Simulation summary

At the r2SCAN+U level, LaMoO4 (space group C2/c, monoclinic) shows a dω_max/dP of 3.4 cm-1/GPa, a γ_i of the highest-frequency mode of 0.56, a min. Grüneisen γ (modes ≥ 50 cm-1) of -0.07 and a volumetric elastic modulus of 129 GPa.
According to DFT-r2SCAN, Ti3NiAl2N (space group Fd-3m) has a dω_max/dP of 4.7 cm-1/GPa, a γ_i of the highest-frequency mode of 1.51, a min. Grüneisen γ (modes ≥ 50 cm-1) of 0.93 and a volumetric elastic modulus of 176 GPa.
At the DFT-r2SCAN level, chalcopyrite CaGeN2 shows a dω_max/dP of 5.9 cm-1/GPa, a γ_i of the highest-frequency mode of 0.84, a min. Grüneisen γ (modes ≥ 50 cm-1) of -0.27 and a volumetric elastic modulus of 111 GPa.
According to r2SCAN+rVV10, Bi2TeSe2 (space group R3m) has a dω_max/dP of 2.5 cm-1/GPa, a γ_i of the highest-frequency mode of 0.40, a min. Grüneisen γ (modes ≥ 50 cm-1) of 0.2 and a volumetric elastic modulus of 30 GPa.
According to r2SCAN+rVV10, InAlSb2 (space group I-42d) has a dω_max/dP of 8.3 cm-1/GPa, a γ_i of the highest-frequency mode of 1.36, a min. Grüneisen γ (modes ≥ 50 cm-1) of -0.6 and a volumetric elastic modulus of 52 GPa.
According to DFT-r2SCAN, half-Heusler ScAuSn has a dω_max/dP of 4.2 cm-1/GPa, a γ_i of the highest-frequency mode of 2.05, a min. Grüneisen γ (modes ≥ 50 cm-1) of 1.9 and a volumetric elastic modulus of 101 GPa.
According to r2SCAN+rVV10, BiSiTe3 (space group P-31m, trigonal) has a dω_max/dP of 3.5 cm-1/GPa, a γ_i of the highest-frequency mode of 0.14, a min. Grüneisen γ (modes ≥ 50 cm-1) of -0.2 and a volumetric elastic modulus of 21 GPa.
According to DFT-r2SCAN, Y2Zr2O7 (space group Fd-3m) has a dω_max/dP of 4.4 cm-1/GPa, a γ_i of the highest-frequency mode of 1.00, a min. Grüneisen γ (modes ≥ 50 cm-1) of -0.8 and a volumetric elastic modulus of 177 GPa.
At the r2SCAN+U level, GdTiO3 (space group Pnma, orthorhombic) shows a dω_max/dP of 4.5 cm-1/GPa, a γ_i of the highest-frequency mode of 1.33, a min. Grüneisen γ (modes ≥ 50 cm-1) of 0.51 and a volumetric elastic modulus of 188 GPa.
At the DFT-r2SCAN level, La2O2(O2) (space group C2/m) shows a dω_max/dP of 4.0 cm-1/GPa, a γ_i of the highest-frequency mode of 0.58, a min. Grüneisen γ (modes ≥ 50 cm-1) of 0.58 and a volumetric elastic modulus of 127 GPa.
At the DFT-r2SCAN level, CdBeSe2 (space group Pna21, orthorhombic) shows a dω_max/dP of 9.9 cm-1/GPa, a γ_i of the highest-frequency mode of 1.27, a min. Grüneisen γ (modes ≥ 50 cm-1) of -1.1 and a volumetric elastic modulus of 64 GPa.
According to DFT-r2SCAN, A15 Nb3Sb has a dω_max/dP of 3.0 cm-1/GPa, a γ_i of the highest-frequency mode of 2.22, a min. Grüneisen γ (modes ≥ 50 cm-1) of 1.5 and a volumetric elastic modulus of 180 GPa.
According to DFT-r2SCAN, Pt2Al (space group Pnma, orthorhombic) has a dω_max/dP of 2.9 cm-1/GPa, a γ_i of the highest-frequency mode of 1.99, a min. Grüneisen γ (modes ≥ 50 cm-1) of 1.9 and a volumetric elastic modulus of 223 GPa.
At the DFT-r2SCAN level, B20 RhSn shows a dω_max/dP of 2.5 cm-1/GPa, a γ_i of the highest-frequency mode of 1.90, a min. Grüneisen γ (modes ≥ 50 cm-1) of 1.5 and a volumetric elastic modulus of 160 GPa.
According to r2SCAN+rVV10, Ge5Te6 (space group R-3m, rhombohedral) has a dω_max/dP of 1.7 cm-1/GPa, a γ_i of the highest-frequency mode of 0.32, a min. Grüneisen γ (modes ≥ 50 cm-1) of 0.32 and a volumetric elastic modulus of 38 GPa.
At the DFT-r2SCAN level, ThCr2Si2-type LaCo2P2 (space group I4/mmm) shows a dω_max/dP of 3.8 cm-1/GPa, a γ_i of the highest-frequency mode of 1.20, a min. Grüneisen γ (modes ≥ 50 cm-1) of 0.9 and a volumetric elastic modulus of 120 GPa.
At the DFT-r2SCAN level, Y(SeO3)F (space group P21/m, monoclinic) shows a dω_max/dP of 3.5 cm-1/GPa, a γ_i of the highest-frequency mode of 0.23 and a volumetric elastic modulus of 56 GPa.
According to r2SCAN+rVV10, Hg4CdTeSe4 (space group I-4m2, tetragonal) has a dω_max/dP of 7.0 cm-1/GPa, a γ_i of the highest-frequency mode of 1.99, a min. Grüneisen γ (modes ≥ 50 cm-1) of 1.34 and a volumetric elastic modulus of 51 GPa.
According to DFT-r2SCAN, ZrFe4Si2 (space group Pnnm, orthorhombic) has a dω_max/dP of 4.7 cm-1/GPa, a γ_i of the highest-frequency mode of 1.66, a min. Grüneisen γ (modes ≥ 50 cm-1) of 0.42 and a volumetric elastic modulus of 149 GPa.
At the DFT-r2SCAN level, CaAl2O4 (space group P21/m, monoclinic) shows a dω_max/dP of 6.4 cm-1/GPa, a γ_i of the highest-frequency mode of 1.43, a min. Grüneisen γ (modes ≥ 50 cm-1) of 0.53 and a volumetric elastic modulus of 168 GPa.
At the r2SCAN+rVV10 level, Bi-I shows a dω_max/dP of -1.9 cm-1/GPa, a γ_i of the highest-frequency mode of -0.50, a min. Grüneisen γ (modes ≥ 50 cm-1) of -1.6 and a volumetric elastic modulus of 31 GPa. In experiments on it, the bulk modulus is 31.5 GPa (I).
According to DFT-r2SCAN, D03 LaMg3 has a dω_max/dP of 7.2 cm-1/GPa, a γ_i of the highest-frequency mode of 1.20, a min. Grüneisen γ (modes ≥ 50 cm-1) of 1.2 and a volumetric elastic modulus of 38 GPa.
According to r2SCAN+rVV10, La3Au3Bi4 (space group I-43d, cubic) has a dω_max/dP of 3.4 cm-1/GPa, a γ_i of the highest-frequency mode of 1.90, a min. Grüneisen γ (modes ≥ 50 cm-1) of 0.8 and a volumetric elastic modulus of 74 GPa.
At the DFT-r2SCAN level, CuInO(PO4) (space group Pnma, orthorhombic) shows a dω_max/dP of 4.0 cm-1/GPa, a γ_i of the highest-frequency mode of 0.50, a min. Grüneisen γ (modes ≥ 50 cm-1) of -14.1 and a volumetric elastic modulus of 142 GPa.